Simulation summary

formula & space group & system & theory & longest distance from Ag to its first shell of neighbours [Å] & strain normal to the (001) plane [%] \\
\hline
orthorhombic silver metasilicate (Ag2SiO3) & P2_12_12_1 & +0.75% (001) biaxial strain & r2SCAN & 2.917 & -1.304 \\